Simulation summary

SrFeZr2N4 (Cmcm)
functional: r2SCAN meta-GGA
elastic constant (C11): 325 GPa
elastic constant (C12): 96.4 GPa
elastic constant (C13): 83.9 GPa
elastic constant (C22): 339 GPa
elastic constant (C23): 102 GPa
elastic constant (C33): 319 GPa